First-principles data

## SrSbO2Cl (No. 11)
optB88-vdW results
direction-averaged hole mass mh (harmonic mean): 1.362 mₑ

## Rh2IrIn3 (Cmmm), 193Ir Mössbauer spectrum
r2SCAN results
δ(Ir) relative to metallic Ir: -1.59 mm/s